Simulation summary

formula; space group; method; formation energy relative to the convex hull [meV atom⁻¹]; cohesive energy per atom [eV atom⁻¹]; DOS at the Fermi level [per eV per atom]; band-structure Sommerfeld coefficient γ_band [mJ/(mol K²)]; crystal density [g cm⁻³]; formation enthalpy with spin-orbit coupling [eV atom⁻¹]
La5SbS4; I4/mmm; r2SCAN+rVV10; 68; 5.83; 0.47; 11.1; 5.75; -2.209
Hf3VFe4; P4/mmm, #123; DFT (r2SCAN); 121; 5.38; 0.58; 10.88; 11.19; -0.091